Simulation summary

formula; symmetry; theory; result
intermetallic NiRhAl2; P4/mmm, #123; r2SCAN; "unscreened Drude plasma energy 5.38 eV; lowest bare plasma energy over all polarisations 5.13 eV; lowest volume plasmon energy E_p 20.31 eV; −ε′/ε″ (633 nm) 0.20; solar absorptance of an opaque sample 41 %; fraction of daylight transmitted by a 10-nm-thick film 38 %"
silver rhodium telluride AgRh2Te4; Fd-3m, #227; r2SCAN+rVV10; "unscreened Drude plasma energy 2.69 eV; lowest volume plasmon energy E_p 17.52 eV; solar absorptance of an opaque sample 54 %; fraction of daylight transmitted by a 10-nm-thick film 27 %; interband ε_2 averaged over 800–2500 nm 16"